| crystal | symmetry | system | theory | calculated HOMO-LUMO gap [eV] |
|---|---|---|---|---|
| chalcopyrite CdSiAs2 | I-42d | Bi substituting for Cd, 12.5% Bi | HLE17 | 0.000 |